Simulation summary

formula & symmetry & functional & remark & result \\
\hline
half-Heusler ErPdBi & - & HSE06 & other calculations of this phase find no net moment & total magnetic moment 3.00 μB/formula unit \\
LaScMoO6 & P2_12_12, no. 18 & r2SCAN+rVV10 & - & magnetic moment 0.00 μB/formula unit \\